In6N3P2As (Pmm2, orthorhombic)
functional: vdW-DF-C09
calculated bandgap energy: 0.00 eV

ScNb4C4 (I4/m)
functional: r2SCAN meta-GGA
E_f: -0.74 eV/atom

YbCoO3 (Pnma)
functional: r2SCAN+U
electron effective mass along [010]: 11 m0

BaAgAuSb2 (P4/nmm)
functional: r2SCAN+rVV10
minimum Au–Sb interatomic distance: 2.70 Å
minimum Ag–Sb interatomic distance: 2.85 Å
minimum Ba–Sb interatomic distance: 3.65 Å

LiAlS2 (P6_3/mmc, hexagonal)
functional: DFT (PBEsol)
lowest zone-centre optic mode frequency (negative when imaginary): -161.2 cm^-1
relative permittivity εr (electronic contribution, averaged over directions): 5.134
direction-averaged n(0): 2.266
birefringence n∥ − n⊥ relative to the optic axis: -0.315

C11H16ClNO3 (P-1, triclinic)
functional: r2SCAN+rVV10
E_above_hull: 119 meV per atom
cohesive energy of the solid: 4.65 eV/atom
mass density: 1.44 g/cc

CaPtGe (Imm2, orthorhombic), pressurized to 4.5 GPa
functional: DFT (PBEsol)
calculated bandgap energy: 0.00 eV

Ag3Ru5Te10 (P21/c)
functional: r2SCAN+rVV10
mean atomic volume: 22.2 Å³/atom

SrMgGe (Pnma, orthorhombic), Li_Mg, growth conditions most conducive to defect formation
functional: r2SCAN with HSE06 band edges
formation energy at the VBM for charge state 0: -0.04 eV
formation energy at the VBM for charge state -1: -0.03 eV

Y3CuO6 (P-1, triclinic), vanadium-for-Cu substitution
functional: r2SCAN with HSE06 band edges
remark: further charges may be stable
unpaired electron number in the q = +2 state: 0.00
unpaired electron number in the q = +1 state: 1

InGaZnO4 (P2/m, monoclinic), Sn_In, ordered mixed crystal
functional: HSE06 hybrid DFT
remark: shallow levels aren't counted
only stable charge state: 1 e

AuIr2Te4 (Fd-3m)
functional: r2SCAN+rVV10
spectral position of the reflectivity minimum: 550 nm
dip reflectance: 38 %

BeTiIrAl (F-43m, cubic)
functional: DFT (PBEsol)
remark: doubtful
static dielectric constant κ: 50.2

y-Y2Si2O7, neutral v_Y, Y-rich chemical potentials
functional: r2SCAN meta-GGA
defect formation energy: 16.42 eV

Ta2O5 (Pmmn, orthorhombic), +1% strain applied along the [001] axis
functional: r2SCAN meta-GGA
largest O–ligand distance in the first coordination shell: 2.195 Å
average lateral strain: -0.194 %

KIn2TiBr6 (P-1, triclinic)
functional: r2SCAN+U+rVV10
E_above_hull: 38 meV per atom
mass density: 3.98 g/cc

face-centered cubic Al(110)/low-BaSi2O5(100) junction
functional: r2SCAN+rVV10
shortest interatomic distance across the interface: 1.85 Å
interface dipole Δ: 3.57 eV

Pd2In (R3m, rhombohedral)
functional: DFT (PBEsol)
elastic stiffness coefficient c33: 276.6 GPa
elastic stiffness coefficient c44: 61.23 GPa
orientationally averaged unscreened plasma frequency: 5.970 eV
unscreened plasma energy in the basal plane: 5.982 eV
ωp ∥ c: 5.945 eV
directionally averaged resistivity–mean free path product: 10.09 10⁻¹⁶ Ω m²

(101)-oriented Ti5InBi2 surface (I4/mcm, tetragonal), 12.0 Å thick film
functional: DFT (PBEsol)
surface energy γ: 1.34 J m-2

Pt5As2 (C2/c, monoclinic)
functional: r2SCAN meta-GGA
5d orbital population per Pt atom (occupied states): 8.9
barycentre of the filled part of the Pt 5d band referenced to the Fermi energy: -3.57 eV
4s orbital population per As atom (occupied states): 1.7
barycentre of the filled part of the As 4s band referenced to the Fermi energy: -12.37 eV
4p orbital population per As atom (occupied states): 3.3
barycentre of the filled part of the As 4p band referenced to the Fermi energy: -5.41 eV

MnRuCl6 (C2/m, monoclinic), constrained to the MnRuBr6 lattice
functional: DFT-LDA
magnetization M: 0.83 μ_B/atom

CoGa2O4 (P4122)
functional: r2SCAN+U
pressure coefficient of the band gap dE_g/dP: 25.0 meV/GPa
calculated band-gap deformation potential dE_g/d ln V: -5.19 eV
calculated change in the smallest direct energy gap per unit volumetric strain: -5.19 eV
d ln μ/d ln V of the magnetic moment μ: 0.04
bulk modulus (K): 207 GPa

Cs2AgInCl6 double perovskite (Fm-3m, cubic)
functional: r2SCAN+D3
E_f: -1.74 eV/atom

NbVMn2 (P4/mmm)
functional: r2SCAN meta-GGA
magnetization M: 0.35 μ_B/atom

RbBrF6 (R-3m, rhombohedral)
functional: HSE06 hybrid DFT
electronic contribution to the dielectric constant: 2.32
n: 1.52
optical birefringence: 0.031
R (below Eg): 0.043
clamped-ion polarisability: 9.61 Å³ per formula unit

Mo2O3 (R-3c)
functional: r2SCAN meta-GGA
modulus of rigidity: 169 GPa
Young modulus: 426 GPa

Ca2GaRhO5 (Cmc2_1, orthorhombic), absolute temperature 600 K
functional: r2SCAN meta-GGA
a-axis lattice thermal conductivity: 6.2 W m-1 K-1
LTC along the b-axis: 2.2 W m-1 K-1
lattice part of the thermal conductivity along c: 2.1 W m-1 K-1

InAsF6 (R-3, rhombohedral), v_F
functional: DD-RSH-CAM
remark: further charges may be stable
transition level ε(+/0) measured from the VBM: 2.40 eV
transition level ε(+/0) measured down from the CBM: 4.34 eV
transition level ε(0/-) measured from the VBM: 3.02 eV
transition level ε(0/-) measured down from the CBM: 3.72 eV

ZrSiSe contact to monolayer phosphorene
functional: r2SCAN+rVV10
energy per unit area to separate the interface into unrelaxed slabs: 0.304 J m-2
vertical separation dz at the interface: 3.41 Å
work function Φ of the contact: 4.90 eV
shift of the vacuum level caused by the 2D overlayer: -0.00595 eV

filled skutterudite SmFe4P12
functional: r2SCAN meta-GGA
real part of the dielectric constant at a wavelength of 633 nm: 23
imaginary part of the dielectric function at 633 nm: 14

InNpSnCl6 (P-31c, trigonal)
functional: r2SCAN+rVV10
valence-band hole effective mass within the ab plane: 34 m0
hole effective mass along the c axis: 42 m0

(110)-oriented CaZnO2 surface (Pna2_1, orthorhombic), O termination above Zn, O and Ca, from the bulk band edges
functional: HSE06 hybrid DFT
surface ionisation energy: 5.78 eV